| Compound | Symmetry | Method | Remark | Result |
|---|---|---|---|---|
| VMoTe2 | P-3m1 | DFT (PBE) | doubtful | cell volume (Z = 1) 85.68 Å³; volume per atom 21.42 Å³ |
| CrB | Cmcm | DFT (PBEsol) | - | cell volume 65.08 Å³; number of atoms in the cell 8; volume per atom 8.135 Å³ |
| Bi2NiO6 | P42/mnm | hybrid DFT (HSE06) | - | cell volume 223.9 Å³; number of formula units Z 2; volume per atom 12.44 Å³ |
| Ti2FePd9 | P4/mmm | DFT (r2SCAN) | - | cell volume 175.8 Å³; number of formula units Z 1; volume per atom 14.65 Å³ |